Calculated properties

[r²SCAN] NaLiZn₂H₆ in C2/c, No. 15: mean Bader basin volume (Na) = 9.3 Å³, mean Bader basin volume (Li) = 3.9 Å³, mean Bader basin volume (Zn) = 17.1 Å³, mean Bader basin volume (H) = 11.6 Å³
[GGA-PBEsol] Na₂CdSiSe₄ in I4̄2m, No. 121: formation energy = -0.70 eV per atom
[a calculation of effective masses (r2SCAN on HSE06's structure, without spin-orbit coupling)] KInAl₂Te₄ in I422, No. 97: holes' distance to the next band at their edge = 0.10 eV
[GGA-PBEsol] Rb₂NaZnF₆ in Fm3̄m, No. 225: bulk modulus = 43 GPa
[rev-vdW-DF2] C16H6S6 in C2/c, at 0.5 GPa: calculated smallest direct gap = 1.697 eV
[LDA] Sn3Te in P4/mmm, (110) surface, 6.1 Å film (remark: doubtful): density of states within about 0.2 eV of the Fermi level = 0.590 states/eV per atom
[vdW-DF-cx] Fe₂Ir₄GaAl in P4/mmm, No. 123: density of states within about 0.4 eV of the Fermi level = 0.786 states/eV per atom, spin polarisation near the Fermi level = -65.57 %, largest spin moment on one atom = 3.072 μB
[r2SCAN with HSE06 band edges] wurtzite zinc selenide, Zn_Se center, in the growth that favours it most: formation energy with Fermi level in mid gap = 2.65 eV
[r2SCAN+D4] LiCdBi in F-43m, (110) surface: surface ionization energy = 3.89 eV
[r2SCAN+rVV10] ZnAl₂Se₂S₂ in C2, No. 5: volume = 22.1 Å³ per atom
[r2SCAN+rVV10 shifted to the HSE06 gap] InCmSe₂ in R3̄m, No. 166: refractive index at long wavelengths = 2.99, electronic permittivity = 8.95, refractive index at 589 nm = 3.55, birefringence at long wavelengths = 0.082, birefringence at 589 nm = 0.168, onset of direct absorption at 1 per μm = 2.02 eV
[r²SCAN] 9R-barium ruthenate in R3̄m, No. 166, neutral V_O center: change of the net moment by a vacancy = 0.08 μB